DFT results

* Mg15BiTe16 (I-43m): r²SCAN maximum spin magnetic moment on a single atom 0.368 Bohr magnetons
* Ge in place of Si at the interface of SiO2 on Si(001), model with a dimer, 1.69×10¹⁴ per cm²: r²SCAN (remark: energies inside the oxide are probably several eV too high; an idealized interface; this method failed its lab check) ΔE (substituting for O in bulk SiO2, relative to the main interface site) 3.26 eV
* Li2TaNbO6 (P4mm), Va_{O}, 1a (0, 0, 0.71), allowed μi giving the lowest defect ΔHf: r2SCAN with HSE06 band edges (remark: further charges may be stable; The perfect crystal gains by a distortion that a defect or a carrier set off in another calculation, so it is probably unstable at 0 K, and these numbers are for the undistorted form) defect formation energy at the valence band maximum (q = +2) -5.55 eV, defect formation energy at the valence band maximum (q = +1) -2.05 eV, defect formation energy at the valence band maximum (q = 0) 1.49 eV
* MgCu2In (Fm-3m): r²SCAN bulk modulus 94 GPa
* Rh6Ga5Al (Immm): r²SCAN distance between the nearest rhodium and gallium atoms 2.58 angstrom, distance between the nearest rhodium and aluminum atoms 2.59 angstrom
* C10H12BrNO4 (P-1): HSE06 calculated Eg^dir 4.13 eV, calculated Eg (with SOC) 4.10 eV
* Ru(0001) on NbN(001) (rock salt structure): r2SCAN+rVV10 interface separation energy 3.44 J m⁻², metal–substrate work of adhesion Wa (not exceeding 2σ_metal) 3.44 J m⁻², Young contact angle θY 86.5 °, film–substrate separation 2.17 angstrom
* Na5AuO4 (C2/m): r²SCAN O rms displacement from equilibrium along a, ⟨u_a²⟩^(1/2), at 298 K 0.108 angstrom, root mean square displacement (RMSD) of O along the crystallographic b axis at 298 K 0.090 angstrom, r.m.s. amplitude of thermal vibration of O along the c-axis at T = 298 K 0.110 angstrom
* ZrTiMn4 (R3m), double counting: fixed, bands: r2scan, kelvin: 600: r2SCAN+DMFT at 600 K with a fixed double counting, paramagnetic Eg (DMFT, paramagnetic) 0.0 eV, largest long-lived local moment of the paramagnet along a single axis from dynamical mean-field theory 1.10 Bohr magnetons, max. local √⟨m_z²⟩ (DMFT) 2.34 Bohr magnetons
* Ti4CuGa3 (P4/mmm): r²SCAN (remark: metallic, and in good metals electrons carry most of the heat) bulk-to-shear modulus ratio 1.68, longitudinal speed of sound 6.03 km s⁻¹, speed of sound (transverse waves) 3.47 km s⁻¹, average acoustic velocity 3.85 km s⁻¹, Debye temp. 464 K, κ_min 1.2 W/(m K)
* La2InGa4Al3 (P-4m2), Si_{Ga} (site 1 of 3), substituted fraction x = 1/12: r²SCAN cell parameter a 4.538 angstrom, c-axis lattice parameter 10.40 angstrom, mean distance between the dopant and its 4 nearest neighbours 2.559 angstrom, change in average atomic volume -0.078 %
* Ca2AuO2Cl (R-3m): r²SCAN per-atom electron population of the occupied Au(5d) states 9.4, centroid of the occupied Au 5d PDOS (E_VBM = 0) -2.09 eV, per-atom electron population of the occupied O(2p) states 5.3, centroid of the occupied O 2p PDOS (E_VBM = 0) -2.19 eV, per-atom electron population of the occupied Cl(3p) states 5.8, centroid of the occupied Cl 3p PDOS (E_VBM = 0) -3.37 eV
* ZnAlAsS (R3m), Al_{Zn}, at the chemical potential limit most favorable to the defect: r2SCAN with HSE06 band edges formation energy with the Fermi level at midgap 0.33 eV
* TaO(PO4) (Pnma), holes: r2SCAN + SOC Seebeck coefficient S at T = 900 K and doping concentration 1e+18 cm⁻³ 771 uV/K, Seebeck coefficient S at T = 900 K and doping concentration 1e+19 cm⁻³ 573 uV/K, Seebeck coefficient S at T = 900 K and doping concentration 1e+20 cm⁻³ 374 uV/K, Seebeck coefficient S at T = 900 K and doping concentration 1e+21 cm⁻³ 171 uV/K
* LaWO4F (C2/m): r²SCAN formation energy relative to the convex hull 39 meV atom⁻¹, E_coh per atom 6.59 eV per atom, mass density 5.13 g/cm³, SOC-corrected formation energy -3.134 eV per atom
* SbKrF7 (P2_1/c): r2SCAN+rVV10 antimony electric field gradient (Vzz) 10.3 ×10²¹ V/m², (Vxx − Vyy)/Vzz at the Sb site 0.11, magnitude of e²qQ/h at the Sb site 136 MHz, maximum antimony nuclear quadrupole resonance (NQR) frequency 40.6 MHz, krypton electric field gradient (Vzz) 170 ×10²¹ V/m², (Vxx − Vyy)/Vzz at the Kr site 0.01